[hybrid DFT (HSE06)] BiSbTe4 (No. 156): theoretical minimum direct energy gap = 0.79 eV
[DFT (r2SCAN)] Ta2NbV2 (Amm2): mean atomic volume = 16.2 Å³/atom
[HSE06+D3] HgCdPo2 (Pnma): E_form = -0.15 eV atom⁻¹
[DFT (r2SCAN)] hemihedrite (Pb10ZnCr6Si2O32F2): F 2p PDOS per atom integrated over occupied states = 5.6, normalized first moment of the occupied F 2p projected density of states about the VBM = -3.18 eV